formula & space group & method & result \\
\hline
tetragonal CuTiH & P4/nmm & r2SCAN+rVV10 & cell volume V 60.54 Å³; number of formula units Z 2 \\
orthorhombic MoHf2 & Cmcm & HSE12 & cell volume V (12 atoms) 240.8 Å³ \\
triclinic Sn4H6Cl10Ge4 & P-1 & HSE06+D3 & cell volume V 644.6 Å³; number of formula units Z 1; volume per atom 26.86 Å³ \\
HfOs4Zn2Ge & P4/mmm & vdW-DF2 & cell volume V 128.4 Å³; number of atoms in the cell 8; volume per atom 16.05 Å³ \\
monoclinic Cu3AsTe2Se2 & C2 & r2SCAN+D3(BJ)-ATM & cell volume V (Z = 2) 376.5 Å³ \\
orthorhombic TaZr2HfSi4 & Pmm2 & GGA-PBE & cell volume V 140.6 Å³; number of atoms in the cell 8 \\
tetragonal InAgSe2 & I41/amd & LDA & cell volume V (16 atoms) 343.6 Å³; volume per atom 21.48 Å³ \\
trigonal ordered Si0.5Ge0.5 & P-3m1 & GFN1-xTB (tight binding) & cell volume V 185.5 Å³; number of atoms in the cell 8; volume per atom 23.18 Å³ \\